formula & method & spacing [Å] \\
\hline
bismuth(0001)/lanthanum indate (100) interface & r2SCAN+rVV10 & 2.58 \\
aluminum(111)/yttrium orthoaluminate (010) interface & r2SCAN+rVV10 & 1.85 \\
palladium(001)/Si-terminated titanium silicon carbide (0001) interface & r2SCAN+rVV10 & 1.54 \\
cobalt(0001)/Sr-terminated strontium hafnate (010) interface & r2SCAN+rVV10 & 2.49 \\
tungsten(110)/TiO2-terminated strontium titanate (001) interface & r2SCAN+rVV10 & 2.11 \\
tantalum(110)/aluminum nitride (101̄0) interface & r2SCAN+rVV10 & 2.20 \\
thallium(0001)/tungsten dioxide (111) interface & r2SCAN+rVV10 & 2.21 \\
silver(001)/ceria(111) interface & r2SCAN+rVV10 & 2.11 \\